First-principles data

With G0W0 from r²SCAN, we obtain for Ga₂Sn₂S₅ (space group Pna2₁) (r²SCAN-relaxed geometry) a computed band gap of 2.6 eV. Experimentally, Ga2Sn2S5 (orthorhombic) has a band gap of 2.02 eV.
Calculations on CaZn₃Al (space group I4mm) with DFT-LDA yield a computed band gap of 0.0 eV.
With WC, we obtain for chalcopyrite CuInTe₂ (under uniaxial strain of -2% in the [100] direction) a computed band gap of 0.0 eV. When unstrained CuInTe2 (chalcopyrite, I-42d) is measured, the band gap is 1.01 eV.
With DFT-LDA, we obtain for TiZr₃S₄Se₄ (space group P3m1) (remark: doubtful: the gap is so narrow that the bands may be crossed or inverted) a computed band gap of 0.1 eV.
With vdW-DF, we obtain for TiCo₆Ge₆ (space group P6/mmm) a computed band gap of 0.0 eV.
With r2SCAN meta-GGA, we obtain for Na₂MgF₄ (space group Pbam) a computed band gap of 7.5 eV.
With HSE06 hybrid DFT, we obtain for Cs2O (space group P-3m1) a computed band gap of 2.1 eV. In experiments on Cs2O (R-3m), the band gap is 2.0 eV.
Calculations on CsLiHgTe2 (space group I-4m2) with HSE06 hybrid DFT yield a computed band gap of 1.5 eV.
Calculations on BaSr3Zn2As2Sb2 (space group Pm) with DD-PBE0 yield a computed band gap of 0.9 eV.
Calculations on Sc2Co5IrB4 (space group Cmmm) with LAK yield a computed band gap of 0.0 eV.
With HSE06 hybrid DFT, we obtain for Na5Co2S5 (space group I4mm) a computed band gap of 0.0 eV.
Calculations on Ag₂SnSe₂ (space group R3̄m) with HSE06 hybrid DFT yield a computed band gap of 0.0 eV.